{"compound": "Co7Sn", "space_group": "Fm-3m", "method": "SCAN", "remark": "another spin order may be lower", "total spin moment [μB per formula unit]": 10.89}
{"compound": "Ca4VMn2O10", "space_group": "I4/mmm", "method": "r²SCAN", "remark": "another spin order may be lower", "total spin moment [μB/formula unit]": 6.77}
{"compound": "Ne63F", "space_group": "Fm-3m", "method": "rev-vdW-DF2", "remark": "the magnetic order is undecided", "magnetic moment [μB per formula unit]": 1.00}
{"compound": "LiYS2", "space_group": "R-3m", "method": "r2SCAN+rVV10", "net moment per formula unit [μB]": 0.00}
{"compound": "PbTiO4", "space_group": "P21/c", "method": "r2SCAN+rVV10", "total magnetic moment [μB per formula unit]": 0.00}
{"compound": "Rh14CuAl", "space_group": "P4/mmm", "method": "r²SCAN", "magnetic moment per formula unit [μB]": 0.00}
{"compound": "CoPtNi2", "space_group": "C2/m", "method": "GGA-PBE", "remark": "another spin order may be lower", "magnetic moment [μB/formula unit]": 3.45}
{"compound": "Mo2FeNi6", "space_group": "C2/m", "method": "r²SCAN", "total spin moment [μB per formula unit]": 0.00}
{"compound": "iron oxyfluoride", "space_group": "P1", "method": "r2SCAN+U", "magnetic moment [μB/formula unit]": 0.00}
{"compound": "beta-sodium ferrite", "method": "PBE+U", "magnetic moment [μB per formula unit]": 0.00}
{"compound": "Fe7Co", "space_group": "Im-3m", "method": "r²SCAN", "total magnetic moment [μB/formula unit]": 20.21}
{"compound": "BiCoMn2O6", "space_group": "P-3m1", "method": "r2SCAN+U+rVV10", "remark": "the magnetic order is undecided", "net magnetic moment [μB per formula unit]": 10.0}